According to r²SCAN+D3(BJ)-ATM, ordered Zr0.75Ti0.25N in Pmm2, #25 has a mean atomic volume of 11.4 Å³ per atom.
At the DFT (r2SCAN) level, Hf3Co in Cmcm shows a magnetization M of 0.00 Bohr magnetons per atom.
At the r²SCAN+rVV10 level, Ba3GaMg in Cmcm, #63 shows a stiffness coefficient c11 of 35.0 GPa, a stiffness coefficient c12 of 9.1 GPa, a stiffness coefficient c22 of 22.1 GPa and a stiffness coefficient c23 of 9.1 GPa.
According to r²SCAN+SOC, AsInSe in Pnma, #62 (remark: The undoped crystal's own electrons and holes change the coefficient by 10 μV/K or more up to 10¹⁸ per cm³ at 900 K, and the second set's often at heavier doping and lower temperature too. Those values hang on the gap, and on giving electrons and holes the same relaxation time. r2SCAN usually makes a gap too narrow. HSE06 gives these bands a gap of 1.22 eV) has a σ/τ at zero doping and T = 600 K of 0.0010 ×10¹⁸ per Ω m s and a σ/τ at zero doping and T = 900 K of 0.038 ×10¹⁸ per Ω m s.
At the r²SCAN+rVV10 level, AgF2 in Pbcn shows a lattice vibrational free energy at 50 K of 41 meV/atom, a lattice vibrational free energy at 100 K of 37 meV/atom, a lattice vibrational free energy at 200 K of 21 meV/atom, a lattice vibrational free energy at 298 K of -5 meV/atom, a lattice vibrational free energy at 600 K of -126 meV/atom and a lattice vibrational free energy at 1000 K of -344 meV/atom.
According to r²SCAN+U, F12Fe3Rb4 in C2/m, #12 has a spacing between the uppermost valence band and the next one of like spin of 2.29 eV and an E_VBM − E_VBM(opposite spin) of 2.06 eV.
According to DFT (r2SCAN), O8S2SnTl in R-3, #148 has a Sn 5p orbital occupancy per atom of 0.9, a Sn 5p-band center vs. VBM (occupied states) of -7.80 eV, a S 3p orbital occupancy per atom of 1.2, a S 3p-band center vs. VBM (occupied states) of -8.31 eV, an O 2p orbital occupancy per atom of 4.8 and an O 2p-band center vs. VBM (occupied states) of -5.10 eV.
At the DFT (r2SCAN) level, a random alloy of SrZr0.375Hf0.625O3 in Pnma shows a mixing energy of 0.2 meV/atom, a regular-solution coefficient of the mixing energy of 0.005 eV per shared site, a ρ of 6.80 g/cm^3 and an excess volume relative to Vegard's law of 0.0 %.
At the DFT (r2SCAN) level, AsBaO6Rh in P312, #149 shows a magnetization M of 0.00 Bohr magnetons per atom.
According to PET-OMat-S (machine-learned potential), AlCuNiZn in F-43m, #216 has a lowest optical-branch frequency at the BZ center (negative for an imaginary mode) of 147.9 cm⁻¹.
According to DFT (r2SCAN), CrCmPoO6 in P-31c has an EFG tensor eigenvalue V_zz for Cr of -0.52 ×10²¹ V/m², an asymmetry parameter η of the Cr EFG tensor of 0.49, a Cr quadrupolar coupling magnitude of 1.87 MHz, a max. NQR freq. (Cr) of 0.973 MHz, an EFG tensor eigenvalue V_zz for Po of 10.1 ×10²¹ V/m² and an asymmetry parameter η of the Po EFG tensor of 0.30.
At the DFT (r2SCAN) level, the (100) surface of NiTe2 in Pa-3 (ending in Te over Ni) shows a local moment on the nickel atoms nearest the surface of 0.66 μ_B.
At the DFT (r2SCAN) level, AuGaS4Sn in I-4, #82 shows a mean atomic volume of 23.7 Å³ per atom.
According to r²SCAN+rVV10 shifted to the HSE06 gap, hexagonal Bi2Ge2Te5 in P-3m1 has a refractive index for 589 nm light polarised normal to the c axis of 6.02 and a refractive index along the c axis at 589 nm of 6.30.
At the DFT (r2SCAN) level, B2Be3Si in P42/nmc, #137 shows a calculated energy band gap of 0.16 eV.
According to r²SCAN with hybrid band edges, a 4H-SiC channel with an a-GeO2 dielectric (remark: a learned potential made the glass; this method failed a lab check: barrier for electrons) has an electron barrier height of 0.054 eV.